* orthorhombic Sn4AuAg3 (Cmce): SevenNet-l3i5 (machine-learned potential) unit cell volume 762.1 Å³, number of atoms in the cell 32, volume per atom 23.82 Å³
* tetragonal Cu2BaAs2 (P4/mmm): r2SCAN unit cell volume 104.8 Å³, number of atoms in the cell 5, volume per atom 20.96 Å³
* Sc2SnO2 (I4/mmm): r2SCAN cell volume V (10 atoms) 170.8 Å³
* orthorhombic Pt2Ta (Immm): BEEF-vdW unit cell volume 97.68 Å³, number of atoms in the cell 6